Simulation summary

Calculations on TiTa2NbB4 in Pmm2 with DFT-r2SCAN yield an elastic stiffness constant C44 of 230 GPa, an elastic stiffness constant C55 of 207 GPa and an elastic stiffness constant C66 of 270 GPa.

With r2SCAN with HSE06 band edges, we obtain for the As_Al defect in alpha-AlAsO₄ (remark: further charges may be stable) a (2+/0) CTL above the VBM of 2.53 eV and a (2+/0) CTL below the CBM of 3.75 eV.

With r2SCAN and HSE06, we obtain for GaRuF6 in R-3 an optical dielectric constant of 2.59, an ionic dielectric constant ε_ion of 2.86, a n of 1.61, an optical birefringence of 0.017, a reflectance in the transparent region below the gap of 0.054 and a high-frequency polarizability α∞ of 7.85 Å³ per formula unit.

With DFT-HSE06, we obtain for Mn2Al2SiGe in Imma a magnetic moment of 1.14 μB/atom.

Calculations on Fe2CoSi in F-43m (on the lattice of Fe2CoGe) with BEEF-vdW yield a lowest zone-centre optic mode frequency (negative when imaginary) of 224.5 1/cm.

With DFT-r2SCAN, we obtain for GaCoF₆ in R3̄ (at 5 gigapascals) a unit-cell parameter a of 4.706 angstrom, a c-axis lattice parameter of 13.20 angstrom, a ρ_calc of 4.774 g/cm^3, an avg. NN distance rNN of 1.887 angstrom, a smallest first-neighbour distance of cobalt of 1.896 angstrom and a longest Co–neighbour distance in the first coordination sphere of 1.896 angstrom.

With DFT-r2SCAN, we obtain for ErPt₂Sn in P6₃/mmc a main component Vzz of the EFG tensor at Sn of 19.4 ×10²¹ V/m² and a tin electric field gradient (EFG) asymmetry parameter of 0.00.

With r2SCAN+rVV10, we obtain for a film of palladium monogermanide (111) (Pnma) on thorium dioxide (111) (Fm3̄m) a minimum atom–atom distance between film and substrate of 2.19 angstrom and an interfacial dipole shift of 0.85 eV.

With DFT-r2SCAN, we obtain for Pt₃Al₅Si in C2/c an elastic stiffness constant C11 of 201 GPa, an elastic stiffness constant C12 of 129 GPa, an elastic stiffness constant C13 of 118 GPa, an elastic stiffness constant C22 of 195 GPa, an elastic stiffness constant C23 of 126 GPa and an elastic stiffness constant C33 of 207 GPa.

With DFT-r2SCAN, we obtain for Zr₄C₂SbP in P6̄m2 (remark: metallic, and in good metals electrons carry most of the heat) an electronic contribution to the thermal conductivity at 300 K (Wiedemann–Franz law) of 7.9 W/(m·K), a Pugh's ratio B/G of 2.11, a P-wave velocity VP of 6.21 km s⁻¹, a transverse sound velocity of 3.35 km s⁻¹, an average speed of sound of 3.74 km s⁻¹, a TD of 434 K and a lower limit of lattice thermal conductivity of 1.1 W/(m·K).

With DFT-r2SCAN, we obtain for VMoCoPt in Pmmm a magnitude of the Mo quadrupole coupling constant of 0.824 MHz, a highest NQR transition frequency for Mo of 0.245 MHz, a main component Vzz of the EFG tensor at Co of 0.77 ×10²¹ V/m² and a magnitude of the Co quadrupole coupling constant of 7.83 MHz.

With r2SCAN+rVV10, we obtain for a film of zinc tin antimonide (100) (I4̄2d) on AlGaAs₂(001) (P4̄m2) [zincblende (100)] an ideal work of separation (W_sep) of 0.68 J/m^2, a minimum atom–atom distance between film and substrate of 2.49 angstrom and an interfacial dipole shift of 0.35 eV.